TcCoIn (I4mm, tetragonal) was studied in r²SCAN, where its ρ equals 10.16 g/cm3, its E_compound − E_competing phases equals 251 meV per atom, its cohesive energy per atom equals 4.26 eV/atom and its total DOS at the Fermi energy equals 0.48 per eV per atom. SbSiSe (C2/m, monoclinic) was studied in r2SCAN+rVV10, where its ρ equals 4.56 g/cm3, its E_compound − E_competing phases equals 96 meV per atom and its cohesive energy per atom equals 3.59 eV/atom. Sc3BiO (Pm-3m, cubic) was studied in r2SCAN+rVV10, where its ρ equals 6.64 g/cm3, its E_compound − E_competing phases equals 239 meV per atom, its cohesive energy per atom equals 5.08 eV/atom and its total DOS at the Fermi energy equals 1.05 per eV per atom. SrErZn4 (P6/mmm, hexagonal) was studied in r²SCAN, where its ρ equals 6.51 g/cm3, its E_compound − E_competing phases equals -33 meV per atom and its total DOS at the Fermi energy equals 0.50 per eV per atom. SnGe6 (R-3) was studied in r2SCAN+rVV10, where its ρ equals 5.45 g/cm3, its E_compound − E_competing phases equals 30 meV per atom and its cohesive energy per atom equals 3.95 eV/atom. dititanium nitride (Ti2N) (Fd-3m, cubic) was studied in r²SCAN, where its ρ equals 4.92 g/cm3, its cohesive energy per atom equals 6.09 eV/atom and its total DOS at the Fermi energy equals 0.765 per eV per atom. When Ti2N (P42/mnm) is measured, the density is 4.913 g/cm³ (X-ray density). Within r²SCAN, TiMoRuPt (Ama2, orthorhombic) is found to have a ρ of 12.12 g/cm3, a mean nearest-neighbour (NN) spacing of 2.513 Å, a unit-cell parameter a of 4.933 Å, a lattice parameter b of 7.029 Å, a unit-cell parameter c of 6.953 Å and a mean distance between the titanium site and the 14 closest atoms of 2.869 Å. amorphous Zr61Ta39 oxide was studied in r2SCAN+rVV10 (remark: a learned potential made the glass), where its mass density equals 6.563 g/cm3, its elastic modulus equals 120.475 GPa, its mean cation coordination number equals 6.328, its average nearest-neighbor bond length equals 2.083 Å and its ΔE_form equals -3.394 eV/atom. Zn15Hf16RuO48 (P1) was studied in r²SCAN, where its ρ equals 8.34 g/cm3, its E_compound − E_competing phases equals 83 meV per atom and its cohesive energy per atom equals 6.17 eV/atom. Zn16SnSi16Sb31 (C2, monoclinic) was studied in HSEsol, where its ρ equals 5.21 g/cm3 and its E_compound − E_competing phases equals 57 meV per atom. K2NiF4-type Sr2FeO4 was studied in r²SCAN, where its ρ equals 5.37 g/cm3, its E_compound − E_competing phases equals -22 meV per atom and its total DOS at the Fermi energy equals 0.11 per eV per atom. Hg3Te2S (Cc, monoclinic) was studied in r2SCAN+rVV10, where its ρ equals 7.84 g/cm3, its E_compound − E_competing phases equals 27 meV per atom, its cohesive energy per atom equals 1.88 eV/atom and its total DOS at the Fermi energy equals 0.01 per eV per atom. rock-salt strontium oxide was studied in r2SCAN+D3(BJ), where its ρ equals 5.042 g/cm3, its mean nearest-neighbour (NN) spacing equals 2.575 Å, its unit-cell parameter a equals 5.149 Å and its mean distance between the strontium site and the 4 closest atoms equals 2.575 Å. As measured, SrO (Fm-3m) has a density of 4.99 g/cm³ (rock salt, 300 K, X-ray density) and a = 5.14 Å. Within a learned potential, amorphous Si79Y15Al6 oxynitride with 30% N is found to have a mass density of 3.015 g/cm3, a number density of 76.896 atoms/nm³ and a mean cation coordination number of 4.357. glassy ZrSi (atomic ratio Zr:Si = 64:36) was studied in r²SCAN (remark: a learned potential made the glass), where its mass density equals 5.747 g/cm3, its mean coordination number equals 11.83, its average nearest-neighbor bond length equals 3.045 Å and its ΔE_form equals -0.581 eV/atom. Si–O–N glass (34.9 at.% Si, 56 at.% O and 9.1 at.% N) was studied in r2SCAN+rVV10 (remark: a learned potential made the glass; the cells have voids), where its mass density equals 2.37 g/cm3.